DFT results

Formula & Symmetry & Method & Remark & Result \\
\hline
ZrNaS2 & R-3m & OFR2 & - & unit-cell volume (hexagonal axes) 231.3 Å³; number of formula units Z 3; volume per atom 19.27 Å³ \\
SbAlPAs & R3m & r2SCAN+D3(BJ)-ATM & - & volume of the unit cell (hexagonal axes) 630.5 Å³; number of formula units Z 6 \\
CuGa2GeO6 & P1 & r2SCAN & - & conventional cell volume (Z = 1) 97.40 Å³ \\
GaRbBr6 & P1 & PBEsol & - & cell volume V (8 atoms) 302.6 Å³ \\
delafossite CuFeO2 & R-3m & revPBE & - & cell volume (hexagonal axes) 143.0 Å³; number of atoms in the cell 12 \\
In4Co2Fe & I4/mmm & r2SCAN & doubtful & unit-cell volume 246.6 Å³; number of formula units Z 2 \\
Ba4SiGeTe8 & Pm & GAM & - & unit-cell volume 580.7 Å³; number of atoms in the cell 14; volume per atom 41.48 Å³ \\
VLi3S4 & I-42m & r2SCAN+rVV10 & - & volume of the unit cell (16 atoms) 323.2 Å³; volume per atom 20.20 Å³ \\
GeSi5 & P3m1 & GFN1-xTB (tight binding) & - & cell volume V 133.9 Å³; number of atoms in the cell 6 \\
Al2Se3 & Cc & r2SCAN+rVV10 & - & cell volume V 495.5 Å³; number of formula units Z 4 \\
InHg2AgSe3S & Cm & HSE06 & - & unit cell volume 446.6 Å³; number of formula units Z 2; volume per atom 27.91 Å³ \\
MoO3 & Pm-3m & PBE & doubtful & unit-cell volume 55.53 Å³; number of formula units Z 1 \\
W3HfC2N2 & Pmm2 & PBEsol & - & unit cell volume (8 atoms) 84.83 Å³ \\
h-GaTe & - & rev-vdW-DF2 & - & unit cell volume 246.0 Å³; number of atoms in the cell 8 \\
Sc2PAs & P63/mmc & optB88-vdW & - & unit cell volume 159.2 Å³; number of formula units Z 2 \\
Si2CGe & P-4m2 & r2SCAN & - & volume of the unit cell 120.6 Å³; number of formula units Z 2 \\
CsCeCdSe3 & Cmcm & r2SCAN+D4 & - & unit cell volume (Z = 4) 802.8 Å³ \\
Ca2Sr2Rb3CsAs4 & Fmm2 & rev-vdW-DF2 & - & conventional cell volume 1832 Å³; number of atoms in the cell 48; volume per atom 38.17 Å³ \\
Sb2S2Te & R3m & LDA & - & volume of the unit cell (hexagonal axes, Z = 3) 378.7 Å³; volume per atom 25.25 Å³ \\
ZnBeSe2 & Pmc2_1 & r2SCAN & - & volume of the conventional unit cell (Z = 2) 158.8 Å³; volume per atom 19.85 Å³ \\
Sr2GeO4 & Fddd & MACE-MPA-0 (machine-learned potential) & - & unit cell volume 932.2 Å³; number of atoms in the cell 56 \\
HfGe & Fm-3m & rMS-RPBEl & - & cell volume V 157.1 Å³; number of atoms in the cell 8; volume per atom 19.64 Å³ \\
FePtCu2 & I-4m2 & SevenNet-0 (machine-learned potential) & - & unit cell volume 103.1 Å³; number of formula units Z 2; volume per atom 12.88 Å³ \\
Al2CS & I-42d & r2SCAN & - & conventional cell volume 243.4 Å³; number of formula units Z 4 \\
rhombohedral UCaO4 & - & PBEsol & - & cell volume V (hexagonal axes, Z = 3) 225.4 Å³ \\
VSi & Amm2 & PBE & - & unit-cell volume (Z = 2) 53.17 Å³; volume per atom 13.29 Å³ \\
PuTcB4 & Pbam & r2SCAN & - & volume of the conventional unit cell 249.4 Å³; number of formula units Z 4 \\
Zr2TiWSi4 & Pm & MACE-MPA-0 (machine-learned potential) & - & unit cell volume (8 atoms) 127.7 Å³ \\
post-perovskite MgSiO3 & - & r2SCAN+D3(BJ) & - & conventional cell volume (Z = 4) 160.3 Å³ \\
TaGe2 & P6222 & PBE & - & volume of the conventional unit cell 148.9 Å³; number of formula units Z 3 \\
MgPbSe2 & P-6m2 & rVV10 & - & unit cell volume 269.3 Å³; number of formula units Z 2; volume per atom 33.66 Å³ \\
TiTa & R-3m & EAM (force field) & - & unit cell volume (hexagonal axes) 106.5 Å³; number of atoms in the cell 6 \\